Computed values

When HfCo6Zn5 (space group Cmmm) is calculated with MACE-MPA-0 (machine-learned potential), the conventional cell volume (24 atoms) is 301.5 Å³ and the volume per atom is 12.56 Å³.

When Al2Ga3In3As8 (space group #156) is calculated with GFN1-xTB (tight binding), the unit cell volume is 386.2 Å³ and the number of formula units Z is 1.

We ran SevenNet-l3i5 (machine-learned potential) on Na4SiGeS5O (space group Cm) and found that its unit cell volume (Z = 2) is 561.0 Å³.

We ran r2SCAN+rVV10 on MnNiSe3 (space group #14) and found that its cell volume is 203.9 Å³ and its number of atoms in the cell is 10.

We ran vdW-DF-cx on ScSb3Se4TeS (space group #6) and found that its volume of the unit cell (Z = 1) is 263.0 Å³.

When cubic perovskite cesium copper trichloride is calculated with PET-OMat-S (machine-learned potential), the volume of the unit cell is 123.4 Å³, the number of formula units Z is 1 and the volume per atom is 24.67 Å³.

When BaZnBF7 (space group #4) is calculated with r2SCAN+rVV10, the cell volume V is 252.0 Å³ and the number of atoms in the cell is 20.

We ran r2SCAN on LaRh2Bi (space group Pnma) and found that its conventional cell volume is 346.2 Å³, its number of atoms in the cell is 16 and its volume per atom is 21.64 Å³.

When GaCuRhCa2 (space group #44) is calculated with GAM, the unit cell volume (10 atoms) is 220.1 Å³.

When WPdNi4 (space group F-43m) is calculated with MS-PBEl, the unit cell volume (Z = 4) is 280.5 Å³ and the volume per atom is 11.69 Å³.

When Al2PN (space group #123) is calculated with LDA, the cell volume V is 48.49 Å³, the number of atoms in the cell is 4 and the volume per atom is 12.12 Å³.

We ran PBEsol on Ni4SiGe3 (space group Pm) and found that its conventional cell volume is 102.4 Å³, its number of atoms in the cell is 8 and its volume per atom is 12.80 Å³.

We ran PET-MAD-S 1.6 (machine-learned potential) on ordered LiSrP0.5As0.5 (space group #25) and found that its unit cell volume is 139.9 Å³ and its number of atoms in the cell is 6.

When Zn2InAl3O8 (space group Cm) is calculated with PBE, the conventional cell volume (28 atoms) is 302.5 Å³.

When WNbS4 (space group #12) is calculated with r2SCAN+rVV10, the volume of the conventional unit cell (Z = 2) is 223.7 Å³.

When hexagonal antiperovskite Ba3SbN is calculated with r2SCANh, the unit-cell volume (10 atoms) is 333.1 Å³ and the volume per atom is 33.31 Å³.